Calculated properties

r2SCAN+rVV10 shifted to the HSE06 gap gives triclinic C<sub>12</sub>H<sub>10</sub>CuN<sub>2</sub>O<sub>8</sub> [P-1, no. 2] a refractive index at long wavelengths of 1.91, an electronic permittivity of 3.64, a refractive index at 589 nm of 2.00, a birefringence at long wavelengths of 0.682, a birefringence at 589 nm of 0.823 and a Abbe number of 11.
r2SCAN+U+rVV10 shifted to the HSE06 gap gives monoclinic KZnMnBr<sub>5</sub> [C2/c, no. 15] a refractive index at long wavelengths of 1.84, an electronic permittivity of 3.39, a refractive index at 589 nm of 1.88, a birefringence at long wavelengths of 0.036, a birefringence at 589 nm of 0.041 and a Abbe number of 28.
r2SCAN shifted to the HSE06 gap gives orthorhombic SiO<sub>2</sub> (silicon dioxide) [Imma, no. 74] a refractive index at long wavelengths of 1.35, an electronic permittivity of 1.83, a refractive index at 589 nm of 1.36, a birefringence at long wavelengths of 0.001, a birefringence at 589 nm of 0.001 and a Abbe number of 87. When SiO2 (amorphous, fused quartz) is measured, the refractive index is 1.46 (visible). When SiO2 (quartz, P3121) is measured, the size of the birefringence is 0.009 (amethyst quartz). When SiO2 (α-quartz, P3121) is measured, the electronic permittivity is 2.4.
r2SCAN+rVV10 shifted to the HSE06 gap gives Cs2TeCl4F2 [I4/mmm] a refractive index at long wavelengths of 1.86, an electronic permittivity of 3.47, a refractive index at 589 nm of 1.94, a birefringence at long wavelengths of 0.255, a birefringence at 589 nm of 0.332 and a Abbe number of 14.
r2SCAN shifted to the HSE06 gap gives tetragonal Na<sub>2</sub>BeGeS<sub>4</sub> [I-4, no. 82] a refractive index at long wavelengths of 2.14, an electronic permittivity of 4.58, a refractive index at 589 nm of 2.23, a birefringence at long wavelengths of 0.056, a birefringence at 589 nm of 0.057 and a Abbe number of 19.
r2SCAN+rVV10 shifted to the HSE06 gap gives orthorhombic CsKHgS<sub>2</sub> [Cmme, no. 67] a refractive index at long wavelengths of 2.01, an electronic permittivity of 4.05, a refractive index at 589 nm of 2.11, a birefringence at long wavelengths of 0.241, a birefringence at 589 nm of 0.289 and a Abbe number of 14.
r2SCAN shifted to the HSE06 gap predicts that monoclinic KDy(SO<sub>4</sub>)<sub>2</sub>·H<sub>2</sub>O [P2<sub>1</sub>/c, no. 14] has a refractive index at long wavelengths of 1.60, an electronic permittivity of 2.55, a refractive index at 589 nm of 1.61, a birefringence at long wavelengths of 0.021, a birefringence at 589 nm of 0.022 and a Abbe number of 78. In experiments on it, the refractive index is 1.579 (single crystal, at 488 nm, middle principal value, 298 K).
r2SCAN shifted to the HSE06 gap predicts that monoclinic BaPd(NO<sub>2</sub>)<sub>4</sub>·H<sub>2</sub>O [P2<sub>1</sub>/c, no. 14] has a refractive index at long wavelengths of 1.81, an electronic permittivity of 3.28, a refractive index at 589 nm of 1.86, a birefringence at long wavelengths of 0.082, a birefringence at 589 nm of 0.082 and a Abbe number of 20.
r2SCAN+rVV10 shifted to the HSE06 gap gives monoclinic Rb<sub>2</sub>AuAsS<sub>4</sub> [P2<sub>1</sub>/m, no. 11] a refractive index at long wavelengths of 2.17, an electronic permittivity of 4.69, a refractive index at 589 nm of 2.35, a birefringence at long wavelengths of 0.185, a birefringence at 589 nm of 0.424 and an onset of direct absorption at 1 per μm of 2.16 eV.
r2SCAN shifted to the HSE06 gap predicts that orthorhombic FeN (iron mononitride) [Pmmn, no. 59] has a refractive index at long wavelengths of 3.54, an electronic permittivity of 12.5, a refractive index at 589 nm of 5.16, a birefringence at long wavelengths of 0.535, a birefringence at 589 nm of 1.483 and an onset of direct absorption at 1 per μm of 2.04 eV.
r2SCAN+rVV10 shifted to the HSE06 gap predicts that C6H8Cl4N4Pt [C2/c] has a refractive index at long wavelengths of 1.87, an electronic permittivity of 3.48, a refractive index at 589 nm of 1.92, a birefringence at long wavelengths of 0.115, a birefringence at 589 nm of 0.139 and a Abbe number of 20.
r2SCAN shifted to the HSE06 gap gives monoclinic K<sub>2</sub>Na<sub>2</sub>Sm<sub>4</sub>Nb<sub>2</sub>O<sub>13</sub> [C2/c, no. 15] a refractive index at long wavelengths of 1.88, an electronic permittivity of 3.55, a refractive index at 589 nm of 1.92, a birefringence at long wavelengths of 0.013, a birefringence at 589 nm of 0.015 and a Abbe number of 39.
r2SCAN+U+rVV10 shifted to the HSE06 gap gives CsCuCrCl6 [C2] a refractive index at long wavelengths of 1.76, an electronic permittivity of 3.08, a refractive index at 589 nm of 1.80, a birefringence at long wavelengths of 0.105, a birefringence at 589 nm of 0.134 and a Abbe number of 19.
r2SCAN+U shifted to the HSE06 gap predicts that UAg3Br2F6 [C2/m, no. 12] has a refractive index at long wavelengths of 1.79, an electronic permittivity of 3.22, a refractive index at 589 nm of 1.84, a birefringence at long wavelengths of 0.111, a birefringence at 589 nm of 0.124 and a Abbe number of 20.
r2SCAN+rVV10 shifted to the HSE06 gap gives tetragonal ordered InAs<sub>0.5</sub>P<sub>0.5</sub> [P-4m2, no. 115] a refractive index at long wavelengths of 3.21, an electronic permittivity of 10.3, a refractive index at 589 nm of 3.60, a birefringence at long wavelengths of 0.003, a birefringence at 589 nm of 0.012 and an onset of direct absorption at 1 per μm of 0.95 eV.
r2SCAN+U shifted to the HSE06 gap gives orthorhombic CaNiO(AsO<sub>4</sub>) [P2<sub>1</sub>2<sub>1</sub>2<sub>1</sub>, no. 19] a refractive index at long wavelengths of 2.08, an electronic permittivity of 4.34, a refractive index at 589 nm of 2.32, a birefringence at long wavelengths of 0.289, a birefringence at 589 nm of 0.512 and an onset of direct absorption at 1 per μm of 2.21 eV.
r2SCAN shifted to the HSE06 gap gives orthorhombic Ba<sub>2</sub>Gd(CO<sub>3</sub>)<sub>2</sub>F<sub>3</sub> [Pbcn, no. 60] a refractive index at long wavelengths of 1.62, an electronic permittivity of 2.62, a refractive index at 589 nm of 1.63, a birefringence at long wavelengths of 0.048, a birefringence at 589 nm of 0.050 and a Abbe number of 86.
r2SCAN+U shifted to the HSE06 gap gives monoclinic CaGa<sub>2</sub>MoO<sub>6</sub> [C2/c, no. 15] a refractive index at long wavelengths of 2.02, an electronic permittivity of 4.06, a refractive index at 589 nm of 2.05, a birefringence at long wavelengths of 0.184, a birefringence at 589 nm of 0.150 and an onset of direct absorption at 1 per μm of 1.97 eV.
r2SCAN+U+rVV10 shifted to the HSE06 gap predicts that trigonal CsGe<sub>2</sub>VBr<sub>8</sub> [P-3, no. 147] has a refractive index at long wavelengths of 2.11, an electronic permittivity of 4.45, a refractive index at 589 nm of 2.37, a birefringence at long wavelengths of 0.071, a birefringence at 589 nm of 0.320 and an onset of direct absorption at 1 per μm of 2.15 eV.
r2SCAN+rVV10 shifted to the HSE06 gap predicts that C19H16N2O2 [P-1] has a refractive index at long wavelengths of 1.82, an electronic permittivity of 3.33, a refractive index at 589 nm of 1.89, a birefringence at long wavelengths of 0.459, a birefringence at 589 nm of 0.553 and a Abbe number of 15.
r2SCAN+U shifted to the HSE06 gap gives monoclinic Cs<sub>7</sub>Fe<sub>2</sub>O<sub>8</sub> [P2<sub>1</sub>/c, no. 14] a refractive index at long wavelengths of 1.91, an electronic permittivity of 3.66, a refractive index at 589 nm of 2.02, a birefringence at long wavelengths of 0.079, a birefringence at 589 nm of 0.201 and an onset of direct absorption at 1 per μm of 1.57 eV.
r2SCAN+rVV10 shifted to the HSE06 gap predicts that monoclinic C<sub>10</sub>H<sub>6</sub>Cd<sub>2</sub>Cl<sub>4</sub>CuN<sub>4</sub>O<sub>4</sub> [C2/c, no. 15] has a refractive index at long wavelengths of 1.72, an electronic permittivity of 2.97, a refractive index at 589 nm of 1.76, a birefringence at long wavelengths of 0.207, a birefringence at 589 nm of 0.225 and a Abbe number of 28.
r2SCAN shifted to the HSE06 gap gives trigonal ThAu<sub>2</sub>P<sub>2</sub> [P-3m1, no. 164] a refractive index at long wavelengths of 4.68, an electronic permittivity of 21.9, a refractive index at 589 nm of 5.21, a birefringence at long wavelengths of 0.556, a birefringence at 589 nm of 0.384 and an onset of direct absorption at 1 per μm of 1.06 eV.
r2SCAN+U shifted to the HSE06 gap predicts that rhombohedral Na<sub>3</sub>Fe(SO<sub>4</sub>)<sub>3</sub> [R-3, no. 148] has a refractive index at long wavelengths of 1.64, an electronic permittivity of 2.69, a refractive index at 589 nm of 1.67, a birefringence at long wavelengths of 0.006, a birefringence at 589 nm of 0.012 and a Abbe number of 25.
r2SCAN shifted to the HSE06 gap gives monoclinic RbOH (rubidium hydroxide) [P2<sub>1</sub>/m, no. 11] a refractive index at long wavelengths of 1.53, an electronic permittivity of 2.35, a refractive index at 589 nm of 1.55, a birefringence at long wavelengths of 0.011, a birefringence at 589 nm of 0.009 and a Abbe number of 51.
r2SCAN+rVV10 shifted to the HSE06 gap predicts that orthorhombic CsZnPuSe<sub>3</sub> [Cmcm, no. 63] has a refractive index at long wavelengths of 2.23, an electronic permittivity of 4.98, a refractive index at 589 nm of 2.36, a birefringence at long wavelengths of 0.171, a birefringence at 589 nm of 0.273 and an onset of direct absorption at 1 per μm of 2.65 eV.
r2SCAN shifted to the HSE06 gap gives Li2CeNpS4 [P2/m] a refractive index at long wavelengths of 2.44, an electronic permittivity of 5.97, a refractive index at 589 nm of 2.85, a birefringence at long wavelengths of 0.272, a birefringence at 589 nm of 0.695 and an onset of direct absorption at 1 per μm of 1.64 eV.
r2SCAN shifted to the HSE06 gap gives monoclinic PbPaF<sub>7</sub> [P2<sub>1</sub>/m, no. 11] a refractive index at long wavelengths of 1.70, an electronic permittivity of 2.89, a refractive index at 589 nm of 1.72, a birefringence at long wavelengths of 0.011, a birefringence at 589 nm of 0.012 and a Abbe number of 43.
r2SCAN+rVV10 shifted to the HSE06 gap predicts that triclinic C<sub>32</sub>H<sub>26</sub>N<sub>2</sub>O<sub>2</sub>S<sub>4</sub> [P-1, no. 2] has a refractive index at long wavelengths of 2.12, an electronic permittivity of 4.49, a refractive index at 589 nm of 2.86, a birefringence at long wavelengths of 0.852, a birefringence at 589 nm of 2.605 and an onset of direct absorption at 1 per μm of 1.33 eV.
r2SCAN shifted to the HSE06 gap gives tetragonal NaNpS<sub>2</sub> [I4<sub>1</sub>/amd, no. 141] a refractive index at long wavelengths of 2.60, an electronic permittivity of 6.75, a refractive index at 589 nm of 2.39, a birefringence at long wavelengths of 0.334, a birefringence at 589 nm of 0.760 and an onset of direct absorption at 1 per μm of 1.37 eV.
r2SCAN+rVV10 shifted to the HSE06 gap gives monoclinic C<sub>8</sub>H<sub>8</sub>N<sub>6</sub>NiS<sub>2</sub> [P2<sub>1</sub>/c, no. 14] a refractive index at long wavelengths of 1.83, an electronic permittivity of 3.33, a refractive index at 589 nm of 1.87, a birefringence at long wavelengths of 0.340, a birefringence at 589 nm of 0.371 and a Abbe number of 29.
r2SCAN+rVV10 shifted to the HSE06 gap gives monoclinic C<sub>17</sub>H<sub>13</sub>ClO<sub>2</sub> [P2<sub>1</sub>, no. 4] a refractive index at long wavelengths of 1.79, an electronic permittivity of 3.21, a refractive index at 589 nm of 1.84, a birefringence at long wavelengths of 0.186, a birefringence at 589 nm of 0.218 and a Abbe number of 20.